Si2Te (Cmcm, #63), at 4 GPa by r2SCAN+rVV10 => longest Te–X distance (X = first-shell neighbor) 2.505 Å, volume change -7.889 %
PbSnTeSe (Pmm2, #25), -1.5% strain applied along the [100] axis by HSE => longest Te–X distance (X = first-shell neighbor) 3.302 Å, average strain perpendicular to the loading direction 0.541 %